Na$_3$Os$_5$Pb$_2$ (space group P2$_1$/c, no. 14) / r2SCAN / density 10.66 g/cm^3 / energy above the convex hull of competing phases 100 meV per atom / crystal binding energy relative to isolated atoms 4.98 eV/atom / density of states at the Fermi energy 0.50 per eV per atom
Zn$_2$SnS$_4$ (space group I$\bar{4}$2m, no. 121) / r2SCAN / density 3.97 g/cm^3 / energy above the convex hull of competing phases 42 meV per atom
ScPtCu (space group I4mm, no. 107) / r2SCAN / density 10.55 g/cm^3 / mean nearest-neighbor separation 2.729 Å / lattice parameter a 3.386 Å / unit cell dimension c 8.335 Å / mean bond length between the Cu site and its 10 nearest neighbours 2.775 Å
La$_2$Au$_3$Sn$_5$ (space group Cmc2$_1$, no. 36) / r2SCAN / density 9.33 g/cm^3 / energy above the convex hull of competing phases 48 meV per atom / crystal binding energy relative to isolated atoms 4.02 eV/atom / density of states at the Fermi energy 0.40 per eV per atom